formula, symmetry, theory, unit cell volume [Å³], number of atoms in the cell
MgCuZn2Se4, I-42m, DFT (r2SCAN), 368.0, 16